Calculated properties

BaNi2F6 (P-31m)
functional: r2SCAN+U
remark: the magnetic order is undecided
net magnetic moment: 4.00 μB per formula unit

TaNb2Sn (Ama2)
functional: GGA-PBE
net moment per formula unit: 0.00 μB

NaMnCl4 (C2/c, no. 15)
functional: r2SCAN+rVV10
net moment: 0.00 μB/formula unit

LiCu3UO8 (P3m1, no. 156)
functional: r²SCAN
net magnetic moment: 0.00 μB per formula unit

Na2Ti2Sb2O (I4/mmm, no. 139)
functional: revPBE+D3
remark: in its own antiferromagnetic order
net magnetic moment: 0.00 μB per formula unit

LaYScAlO6 (P-1, no. 2)
functional: r²SCAN
total magnetic moment per formula unit: 0.00 μB

Mn2VF6 (P42/mnm, no. 136)
functional: r2SCAN+U+rVV10
magnetic moment: 0.00 μB per formula unit

FeGeSi30 (P1, no. 1)
functional: r²SCAN
total magnetic moment per formula unit: 0.00 μ_B

PdS2 (Pnnm)
functional: r²SCAN
magnetic moment: 0.00 μB per formula unit

Hf7SiO16 (P1, no. 1)
functional: r²SCAN
total magnetic moment: 0.00 μB per formula unit

MnFeCo20Ni2 (Amm2, no. 38)
functional: r²SCAN
remark: doubtful: the result may owe much to the strain of another method's geometry; another spin order may be lower
total magnetic moment: 41.89 μB per formula unit

Co3Si2 (P4/mmm, no. 123)
functional: GGA-PBEsol
remark: another spin order may be lower
magnetic moment: 2.28 μB per formula unit

Sc4MgNi (F-43m, no. 216)
functional: r²SCAN
total magnetic moment per formula unit: 1.49 μ_B

Ti2Ni2Cu (P4/mbm)
functional: r²SCAN
magnetic moment: 0.00 μB/formula unit

Ba13Y6F43 (R3)
functional: r²SCAN
total magnetic moment: 0.00 μB per formula unit

Sn2MoO7 (P21, no. 4)
functional: r2SCAN+rVV10
magnetic moment: 0.00 μB/formula unit